Simulation summary

[r²SCAN+rVV10] Ba2P7Br (P21/m): elastic constant (C11) = 59.2 GPa, elastic constant (C12) = 20.4 GPa, elastic constant (C13) = 27.5 GPa, elastic constant (C22) = 57.7 GPa, elastic constant (C23) = 19.3 GPa, elastic constant (C33) = 62.9 GPa
[HSE06] monoclinic gallia, complex formed by a F-on-O substitution and a F-on-O substitution (F_O–F_O): binding energy (positive if they attract) (F_O(+1) + F_O(+1) → F_O–F_O(+2)) = -0.26 eV
[r2SCAN] NiPtAg2 (P4mm): net moment = 0.00 μB per atom
[HSE06] A-type lanthanum(III) oxide, complex formed by a Hf-on-La substitution and a Si-on-La substitution (Hf_La–Si_La) (remark: the host may rearrange around Hf_La–Si_La(+5); shallow levels aren't counted): highest stable charge = 5 e
[r2SCAN] Cr5SnSe8 (Cm): highest phonon frequency = 285 cm-1, mean phonon frequency = 161 cm-1, Debye temperature of the mean phonon frequency = 308 K, widest phonon gap = 10 cm-1, zero point energy = 29.9 meV/atom, isochoric specific heat at 298 K = 0.326 J/(g K)
[r2SCAN] Fe3Al (Fm-3m), +2% biaxial strain in the (001) plane: lowest optical phonon at the zone centre (negative if imaginary) = 178.5 cm⁻¹
[r2SCAN] NdMn2Si2 (I4/mmm), (101) surface, ending in Mn over Si: work function = 4.11 eV
[PET-OMat-S (machine-learned potential)] LaAgSe2 (P2/m): volume = 29.2 Å³ per atom
[r²SCAN + SOC] K3(B12H12)Br (R-3m), electrons: Seebeck coefficient at 300 K (doping 1e+18 per cm³) = -389 μV/K, Seebeck coefficient at 300 K (doping 1e+19 per cm³) = -200 μV/K, Seebeck coefficient at 300 K (doping 1e+20 per cm³) = -62 μV/K
[r2SCAN] Ba8Pd5Au (I-4): shear modulus = 10.7 GPa, Young's modulus = 28.2 GPa, Poisson ratio = 0.32, density = 6.33 g/cm³, hydrostatic bulk modulus = 26.3 GPa, universal anisotropy index = 0.74
[rVV10] europium difluoride (EuF2) (Fm-3m): energy of formation = -3.92 eV per atom [experimental value: formation enthalpy = -1188 kJ/mol, or -4.104 eV/atom]
[r²SCAN with HSE06 band edges] AIS (AgInS2) (R-3m), native Ag interstitial (Ag_i): transition level above valence band (+1/0) = 0.90 eV, transition level below conduction band (+1/0) = 0.01 eV
[HSE06] zinc(II) sulfide (ZnS) (Pbam): calculated band gap = 3.47 eV [experimental value: ZnS (phase not stated): band gap = 3.6 eV (300 K)]
[G₀W₀@HSE06] Na11BiSn4O16 (P2), start: HSE06: least direct gap by G0W0 from HSE06 = 3.50 eV, excess of the least direct gap over the band gap by G0W0 from HSE06 = 0.09 eV
[r²SCAN+rVV10] C6H6N2O4 (Pc): gap slope with pressure = -58.6 meV/GPa, calculated gap slope with log volume = 1.08 eV, calculated least direct gap slope with log volume = 1.12 eV, hydrostatic bulk modulus = 18.4 GPa
[r²SCAN with HSE06 band edges] SiGe(100)/lead interface: electron barrier = 0.87 eV, hole barrier = 0.17 eV